First-principles data

tetragonal Ba2MgSi (P4/nmm, no. 129) by r2SCAN → volume of the unit cell (16 atoms) 596.0 Å³
CuMg2O3 (C2/c) by r2SCAN → volume of the unit cell (24 atoms) 226.8 Å³